Calculated properties

We ran r2SCAN shifted to the HSE06 gap on PuInBa2O6 (P-1, triclinic) and found that its refractive index extrapolated to infinite wavelength is 2.06, its high-frequency dielectric constant is 4.24, its refractive index at 589 nm is 2.12, its optical anisotropy Δn in the long-wavelength limit is 0.008, its birefringence at 589 nm is 0.007 and its V_d is 23.
We ran r2SCAN+U shifted to the HSE06 gap on UKBr5 (C2/c, monoclinic) and found that its refractive index extrapolated to infinite wavelength is 1.75, its high-frequency dielectric constant is 3.05, its refractive index at 589 nm is 1.79, its optical anisotropy Δn in the long-wavelength limit is 0.073, its birefringence at 589 nm is 0.086 and its V_d is 23.
When RuLa7Br12 (R-3, rhombohedral) is calculated with r2SCAN+rVV10 shifted to the HSE06 gap, the refractive index extrapolated to infinite wavelength is 3.31, the high-frequency dielectric constant is 10.9, the refractive index at 589 nm is 2.05, the optical anisotropy Δn in the long-wavelength limit is 1.470, the birefringence at 589 nm is 0.218 and the optical absorption edge at 1 μm⁻¹ (direct transitions only) is 0.46 eV.
We ran r2SCAN+rVV10 shifted to the HSE06 gap on Cs2AgBr7 (I4/mmm) and found that its refractive index extrapolated to infinite wavelength is 4.64, its high-frequency dielectric constant is 21.5, its optical anisotropy Δn in the long-wavelength limit is 3.327, its birefringence at 589 nm is 1.167 and its optical absorption edge at 1 μm⁻¹ (direct transitions only) is 0.50 eV.
When KTlSiSe3 (C2/m) is calculated with r2SCAN+rVV10 shifted to the HSE06 gap, the refractive index extrapolated to infinite wavelength is 2.41, the high-frequency dielectric constant is 5.80, the refractive index at 589 nm is 2.60, the optical anisotropy Δn in the long-wavelength limit is 0.174, the birefringence at 589 nm is 0.241 and the optical absorption edge at 1 μm⁻¹ (direct transitions only) is 2.91 eV.
We ran r2SCAN shifted to the HSE06 gap with spin–orbit coupling on Mo4Bi2BaO16 (C2/c, monoclinic) and found that its refractive index extrapolated to infinite wavelength is 2.23, its high-frequency dielectric constant is 4.99, its refractive index at 589 nm is 2.32, its optical anisotropy Δn in the long-wavelength limit is 0.039, its birefringence at 589 nm is 0.053 and its V_d is 18.
When LiBa2Al(CN2)4 (P212121) is calculated with r2SCAN shifted to the HSE06 gap, the refractive index extrapolated to infinite wavelength is 1.81, the high-frequency dielectric constant is 3.28, the refractive index at 589 nm is 1.84, the optical anisotropy Δn in the long-wavelength limit is 0.154, the birefringence at 589 nm is 0.166 and the V_d is 36.
When cubic perovskite HgRbF3 (Pm-3m, cubic) is calculated with r2SCAN shifted to the HSE06 gap, the refractive index extrapolated to infinite wavelength is 1.61, the high-frequency dielectric constant is 2.59, the refractive index at 589 nm is 1.63, the optical absorption edge at 1 μm⁻¹ (direct transitions only) is 5.16 eV, the calculated absorption onset relative to the band gap is 2.83 eV and the optical absorption edge at 10 μm⁻¹ (direct transitions only) is 5.38 eV.
We ran r2SCAN shifted to the HSE06 gap on Sr11Ru4O24 (I41/a) and found that its refractive index extrapolated to infinite wavelength is 2.72, its high-frequency dielectric constant is 7.41, its refractive index at 589 nm is 3.09, its optical anisotropy Δn in the long-wavelength limit is 0.116, its birefringence at 589 nm is 0.343 and its optical absorption edge at 1 μm⁻¹ (direct transitions only) is 1.30 eV.
When BiMnB2O6 (P-1, triclinic) is calculated with r2SCAN+U shifted to the HSE06 gap, the refractive index extrapolated to infinite wavelength is 2.08, the high-frequency dielectric constant is 4.31, the refractive index at 589 nm is 2.16, the optical anisotropy Δn in the long-wavelength limit is 0.219, the birefringence at 589 nm is 0.277 and the optical absorption edge at 1 μm⁻¹ (direct transitions only) is 2.69 eV.
When α-cesium antimony chloride (P-3m1, trigonal) is calculated with r2SCAN+rVV10 shifted to the HSE06 gap, the refractive index extrapolated to infinite wavelength is 1.99, the high-frequency dielectric constant is 3.98, the refractive index at 589 nm is 2.12, the optical anisotropy Δn in the long-wavelength limit is 0.001, the birefringence at 589 nm is 0.012 and the V_d is 8.6.
We ran r2SCAN shifted to the HSE06 gap on CaZrAs2O8 (I-4m2, tetragonal) and found that its refractive index extrapolated to infinite wavelength is 1.85, its high-frequency dielectric constant is 3.44, its refractive index at 589 nm is 1.88, its optical anisotropy Δn in the long-wavelength limit is 0.119, its birefringence at 589 nm is 0.125 and its V_d is 47.
We ran r2SCAN+rVV10 shifted to the HSE06 gap on C15H20N2O (Cc, monoclinic) and found that its refractive index extrapolated to infinite wavelength is 1.72, its high-frequency dielectric constant is 2.98, its refractive index at 589 nm is 1.77, its optical anisotropy Δn in the long-wavelength limit is 0.158, its birefringence at 589 nm is 0.181 and its V_d is 22.
When AgAs3O8 (C2/m, monoclinic) is calculated with r2SCAN shifted to the HSE06 gap, the refractive index extrapolated to infinite wavelength is 1.86, the high-frequency dielectric constant is 3.48, the refractive index at 589 nm is 1.92, the optical anisotropy Δn in the long-wavelength limit is 0.122, the birefringence at 589 nm is 0.161 and the optical absorption edge at 1 μm⁻¹ (direct transitions only) is 2.67 eV.
We ran r2SCAN+rVV10 shifted to the HSE06 gap on HgNa2I4 (Fd-3m, cubic) and found that its refractive index extrapolated to infinite wavelength is 2.06, its high-frequency dielectric constant is 4.24, its refractive index at 589 nm is 2.24, its optical absorption edge at 1 μm⁻¹ (direct transitions only) is 2.27 eV, its calculated absorption onset relative to the band gap is 0.03 eV and its optical absorption edge at 10 μm⁻¹ (direct transitions only) is 3.11 eV.
We ran r2SCAN+U shifted to the HSE06 gap on MoSrF6 (C2/m, monoclinic) and found that its refractive index extrapolated to infinite wavelength is 1.44, its high-frequency dielectric constant is 2.06, its refractive index at 589 nm is 1.45, its optical anisotropy Δn in the long-wavelength limit is 0.025, its birefringence at 589 nm is 0.029 and its optical absorption edge at 1 μm⁻¹ (direct transitions only) is 4.60 eV.
When AgKRbF6 (Cm, monoclinic) is calculated with r2SCAN shifted to the HSE06 gap, the refractive index extrapolated to infinite wavelength is 1.77, the high-frequency dielectric constant is 3.13, the refractive index at 589 nm is 1.89, the optical anisotropy Δn in the long-wavelength limit is 0.146, the birefringence at 589 nm is 0.279 and the optical absorption edge at 1 μm⁻¹ (direct transitions only) is 2.47 eV.
When Ba2V2TeO10 (Pbca) is calculated with r2SCAN shifted to the HSE06 gap, the refractive index extrapolated to infinite wavelength is 2.04, the high-frequency dielectric constant is 4.18, the refractive index at 589 nm is 2.10, the optical anisotropy Δn in the long-wavelength limit is 0.033, the birefringence at 589 nm is 0.035 and the V_d is 23.
We ran r2SCAN+rVV10 shifted to the HSE06 gap on AuBa2P (R3m, rhombohedral) and found that its refractive index extrapolated to infinite wavelength is 3.05, its high-frequency dielectric constant is 9.32, its refractive index at 589 nm is 3.71, its optical anisotropy Δn in the long-wavelength limit is 0.257, its birefringence at 589 nm is 1.220 and its optical absorption edge at 1 μm⁻¹ (direct transitions only) is 1.33 eV.
We ran r2SCAN+U shifted to the HSE06 gap on CeRbSi2O6 (C2/c, monoclinic) and found that its refractive index extrapolated to infinite wavelength is 1.65, its high-frequency dielectric constant is 2.72, its refractive index at 589 nm is 1.66, its optical anisotropy Δn in the long-wavelength limit is 0.045, its birefringence at 589 nm is 0.048 and its V_d is 72.
We ran r2SCAN shifted to the HSE06 gap on HfNa2Ge2O7 (P-1, triclinic) and found that its refractive index extrapolated to infinite wavelength is 1.72, its high-frequency dielectric constant is 2.96, its refractive index at 589 nm is 1.74, its optical anisotropy Δn in the long-wavelength limit is 0.044, its birefringence at 589 nm is 0.047 and its V_d is 48.
When ZrBa3F10 (Cmcm, orthorhombic) is calculated with r2SCAN shifted to the HSE06 gap, the refractive index extrapolated to infinite wavelength is 1.55, the high-frequency dielectric constant is 2.40, the refractive index at 589 nm is 1.56, the optical anisotropy Δn in the long-wavelength limit is 0.020, the birefringence at 589 nm is 0.021 and the V_d is 91.
We ran r2SCAN shifted to the HSE06 gap on EuO2H2Cl (P21/m, monoclinic) and found that its refractive index extrapolated to infinite wavelength is 1.88, its high-frequency dielectric constant is 3.52, its refractive index at 589 nm is 1.96, its optical anisotropy Δn in the long-wavelength limit is 0.092, its birefringence at 589 nm is 0.144 and its V_d is 9.0.
When Pb2Zn2K3Rb (Pm, monoclinic) is calculated with r2SCAN shifted to the HSE06 gap, the refractive index extrapolated to infinite wavelength is 3.41, the high-frequency dielectric constant is 11.6, the refractive index at 589 nm is 4.31, the optical anisotropy Δn in the long-wavelength limit is 0.783, the birefringence at 589 nm is 2.355 and the optical absorption edge at 1 μm⁻¹ (direct transitions only) is 0.82 eV.